Simulation summary

La4PdPt (P4/mcc); r²SCAN; cell volume 353.4 Å³; number of atoms in the cell 12; volume per atom 29.45 Å³
V2NbB2C (P-3m1); RPBE; conventional cell volume (Z = 1) 63.08 Å³
ZrNiAg2 (P4/nmm); r²SCAN; unit cell volume (8 atoms) 132.6 Å³; volume per atom 16.58 Å³
CuO (P42/mmc); GGA-PBEsol; volume of the unit cell 42.86 Å³; number of atoms in the cell 4
Bi15ScZr8O40 (P1); r2SCANh; unit cell volume (64 atoms) 849.3 Å³
Hf2C (P-3m1); optB88-vdW; unit cell volume 49.12 Å³; number of formula units Z 1
CaRhCu4 (F-43m); GGA-PBEsol; unit-cell volume 331.7 Å³; number of formula units Z 4
Ru2IrCo (P3m1); GGA-PBE; cell volume (Z = 3) 160.5 Å³; volume per atom 13.38 Å³
Mg7Se6Te (R3m); HSE; unit cell volume (hexagonal axes) 1149 Å³; number of atoms in the cell 42
PbZn3SSe3 (Cm); GGA-PBEsol; unit cell volume 382.7 Å³; number of formula units Z 2
In2AlP3 (P3m1); PET-OMAD-S+D3(BJ) (machine-learned potential); unit cell volume (Z = 1) 138.2 Å³; volume per atom 23.03 Å³
FeCo2Se4 (C2/m); r²SCAN; unit cell volume (14 atoms) 241.1 Å³
VW2 (C2/m); HSE; cell volume (Z = 4) 178.3 Å³
MgCoAs (Pnma); GGA-PBEsol; unit-cell volume 171.8 Å³; number of atoms in the cell 12
ZnCd3S4 (P-43m); PET-OMAD-S (machine-learned potential); unit cell volume 186.0 Å³; number of formula units Z 1
Co8Pt (I4/mmm); r²SCAN; conventional cell volume 205.7 Å³; number of atoms in the cell 18
ordered HgMnSe0.5Te1.5 (P3m1); PET-OMat-S (machine-learned potential); volume of the conventional unit cell (8 atoms) 263.2 Å³; volume per atom 32.90 Å³
ThNiSi (I41md); r2SCAN+rVV10; unit cell volume (Z = 4) 230.8 Å³
SrSO3 (P21/m); MACE-MPA-0+D3(BJ) (machine-learned potential); cell volume (10 atoms) 147.1 Å³; volume per atom 14.71 Å³
Mo2SnN (P63/mmc); MACE-MPA-0 (machine-learned potential); unit cell volume (Z = 2) 122.9 Å³; volume per atom 15.36 Å³
La2ScGe2 (Immm); r²SCAN; volume of the unit cell 264.7 Å³; number of atoms in the cell 10
Ta3Ti3WCo5 (Imm2); EAM (force field); conventional cell volume 353.1 Å³; number of atoms in the cell 24
Li2MnF5 (C2/c); PBE+U; unit cell volume 354.9 Å³; number of formula units Z 4
ZrTiS4 (Cmmm); WC; volume of the conventional unit cell 250.3 Å³; number of formula units Z 2